Calculated properties

| Compound | Space group | Case | Theory | CBM depth below vacuum [eV] | experimental value |
|---|---|---|---|---|---|
| ZnTe | P6_3mc | (10-10)-oriented surface, 7.4 Å film | LDA | 3.9 | ZnTe (zincblende, F-43m): surface electron affinity = 3.53 eV (300 K) |
| ThAgPO | P4/nmm | (100) surface, 4.0 Å film | r2SCAN | 3.6 | - |